Crystal  Symmetry  Theory  Result
monoclinic Ga₅P₃As₂  C2  AM05  volume of the conventional unit cell 422.4 Å³; number of atoms in the cell 20
Pb2HgO2Cl2  C2/m  DFT (PBEsol)  volume of the conventional unit cell (Z = 2) 302.1 Å³; volume per atom 21.58 Å³
orthorhombic Cd₃ZnSe₄  Amm2  PET-OMat-S (machine-learned potential)  volume of the conventional unit cell (16 atoms) 452.2 Å³
orthorhombic BiCu₂SbS₄  Pmc2₁  r2SCAN+D4  volume of the conventional unit cell (Z = 2) 336.5 Å³; volume per atom 21.03 Å³
Ru9Al  P-6m2  r2SCAN meta-GGA  volume of the conventional unit cell (Z = 1) 135.8 Å³
tetragonal CaPt₂GaPb  P4/nmm  MACE-MPA-0 (machine-learned potential)  volume of the conventional unit cell 217.5 Å³; number of atoms in the cell 10
K4SnSe4  Pnma  r2SCAN+rVV10  volume of the conventional unit cell (Z = 4) 1223 Å³
rock-salt SnTe  Fm-3m  DFT (PBE)  volume of the conventional unit cell (8 atoms) 263.3 Å³; volume per atom 32.91 Å³
monoclinic Rb₄Re₂O₉  P2₁  r2SCAN0  volume of the conventional unit cell 592.8 Å³; number of formula units Z 2
orthorhombic EuNi₄Si₂  Pnma  PBE+U  volume of the conventional unit cell 396.8 Å³; number of atoms in the cell 28; volume per atom 14.17 Å³
monoclinic RbNpF₅  C2/c  r2SCAN+U  volume of the conventional unit cell (28 atoms) 685.4 Å³
Ba12PtAu6  R-3  r2SCAN meta-GGA  volume of the conventional unit cell (hexagonal axes, Z = 3) 2479 Å³
monoclinic Li₂ZnSnSe₄  Pc  B3LYP  volume of the conventional unit cell 417.1 Å³; number of atoms in the cell 16; volume per atom 26.07 Å³
chalcopyrite ZnSnAs2  I-42d  MACE-MPA-0+D3(BJ) (machine-learned potential)  volume of the conventional unit cell 404.6 Å³; number of atoms in the cell 16
P8S19  P1  r2SCAN+D4  volume of the conventional unit cell 679.9 Å³; number of formula units Z 1
monoclinic In₃BiSe  P2₁/m  r2SCAN+rVV10  volume of the conventional unit cell (10 atoms) 299.6 Å³; volume per atom 29.96 Å³
CsCl-type ScCd  -  r2SCAN meta-GGA  volume of the conventional unit cell (2 atoms) 43.74 Å³; volume per atom 21.87 Å³
orthorhombic Mg₂Zn₃Ga₄  Fmmm  DFT (PBEsol)  volume of the conventional unit cell (Z = 4) 613.0 Å³
Pd8ZnSb2  C2/m  r2SCAN meta-GGA  volume of the conventional unit cell 358.2 Å³; number of formula units Z 2
rhombohedral Na₃BiCl₆  R3̄  r2SCAN+rVV10  volume of the conventional unit cell (hexagonal axes) 802.2 Å³; number of formula units Z 3
monoclinic IrSbS₄  C2/m  r2SCAN+rVV10  volume of the conventional unit cell (Z = 2) 250.2 Å³
orthorhombic GaAl₂BN₄  Pmm2  DFT (PBEsol)  volume of the conventional unit cell (8 atoms) 75.40 Å³
tetragonal Ta₂Ge  I4/mmm  HISS  volume of the conventional unit cell 100.8 Å³; number of atoms in the cell 6
trigonal NbS₂  P3̄m1  PBE+D2  volume of the conventional unit cell 58.43 Å³; number of atoms in the cell 3